We ran PET-OMat-S (machine-learned potential) on 2H-silver nickelate [P6₃/mmc] and found that its unit-cell volume (8 atoms) is 95.87 Å³ and its volume per atom is 11.98 Å³.
When antimony tribromide (SbBr₃) [P-1] is calculated with HSE06+D3(BJ), the unit-cell volume is 274.4 Å³ and the number of atoms in the cell is 8.
We ran r2SCAN+D3(BJ) on LiZrTa [P6₃/mmc] and found that its unit-cell volume is 106.4 Å³ and its number of atoms in the cell is 6.
When half-Heusler LiMgBi is calculated with PBE, the unit-cell volume (Z = 4) is 318.4 Å³ and the volume per atom is 26.53 Å³.
We ran r²SCAN on SrLa₂WO₇ [P2₁/c] and found that its unit-cell volume (Z = 4) is 626.6 Å³.
When bismuth sodium titanate (NaBiTi₂O₆) [P4mm] is calculated with LDA+U (remark: doubtful: it relaxed to a cell whose proportions differ from the given one's by over 8%), the unit-cell volume (Z = 1) is 117.3 Å³.
We ran r²SCAN on GeMoO2 [R-3m] and found that its unit-cell volume (hexagonal axes) is 140.9 Å³ and its number of formula units Z is 3.
We ran r2SCAN+rVV10 on VAs2 [C2/m] and found that its unit-cell volume (12 atoms) is 190.2 Å³ and its volume per atom is 15.85 Å³.
We ran PBEsol on NbVB₈ [C2/m] (remark: doubtful: it relaxed to a cell whose proportions differ from the given one's by over 8%) and found that its unit-cell volume (Z = 2) is 167.4 Å³ and its volume per atom is 8.369 Å³.
When In₃GaSbP₃ [R3m] is calculated with PET-OMAD-S (machine-learned potential), the unit-cell volume (hexagonal axes) is 625.6 Å³ and the number of atoms in the cell is 24.
When PbGeAs₂ [I-42d] is calculated with r²SCAN, the unit-cell volume (16 atoms) is 424.3 Å³.
We ran HSEsol on Bi₂Ge₂Se₅ [P-3m1] and found that its unit-cell volume (Z = 1) is 228.9 Å³.
When BaPd₂P₂ [P4/mmm] is calculated with PBEsol, the unit-cell volume is 100.3 Å³ and the number of atoms in the cell is 5.
When FeCo₅ [P-3m1] is calculated with PBE, the unit-cell volume (6 atoms) is 66.13 Å³.
We ran PBE on Ca₂HfZrTe₆ [P2₁/c] and found that its unit-cell volume (20 atoms) is 625.3 Å³.
When EuMg2Au [Cmcm] is calculated with HSEsol, the unit-cell volume (16 atoms) is 397.2 Å³.